formula  symmetry  system  method  electronic heat capacity coefficient γ [mJ/(mol K²)]
TiZrCN  R3m  -  PBEsol+DMFT  3.172
SnTaMoS$_{6}$  P3m1  -  PBEsol+DMFT  7.101
RuIr2Si2  P-3m1  -  PBEsol+DMFT  7.520
TaNb2CN2  Amm2  -  PBEsol+DMFT  7.374
Cd$_{2}$Fe$_{3}$Si  R$\bar{3}$m  +1.6% biaxial strain in the (0001) plane  PBEsol+DMFT  183.48
Mg$_{2}$TiAl  P4/mmm  -  PBEsol+DMFT  7.188
Y$_{2}$Co$_{2}$CIn$_{2}$  C2/m  -  PBEsol+DMFT  12.614
TiAl3-type Pd$_{3}$In  I4/mmm  -  PBEsol+DMFT  2.908